Simulation summary

Q: What does r²SCAN+rVV10 give for CuTcI6 (C2/m, monoclinic)?
A: The D(EF) with spin-orbit interaction is 0.41 per eV per atom.

Task: estimate the r2SCAN result for Ti6In2P (P-62m, hexagonal).
Answer: PDOS(EF) of titanium 3d orbitals per eV per atom of Ti 0.80, PDOS(EF) of indium 5s orbitals per eV per atom of In 0.010, PDOS(EF) of indium 5p orbitals per eV per atom of In 0.14 and PDOS(EF) of phosphorus 3p orbitals per eV per atom of P 0.032

Task: estimate the r2SCAN result for SnSi4Ge2C (Cm, monoclinic).
Answer: mean atomic volume 19 Å3/atom

Task: estimate the PBEsol result for MgTiGa2 (P4/mmm, tetragonal).
Answer: intrinsic resistivity at 300 K 10 micro-ohm cm